DFT results

intermetallic LaRhAl2 [Cmcm, No. 63]
functional: DFT (r2SCAN)
density: 5.94 g/cm3
energy of cohesion: 4.98 eV/atom
density of states at the Fermi level: 0.508 per eV per atom